Calculations on orthorhombic Li₂VBr₂Cl₂ [Cmmm] with r2SCAN+U shifted to the HSE06 gap yield a refractive index at long wavelengths of 1.81, an electronic permittivity of 3.27, a refractive index at 589 nm of 1.84, a birefringence at long wavelengths of 0.034, a birefringence at 589 nm of 0.040 and a Abbe number of 40.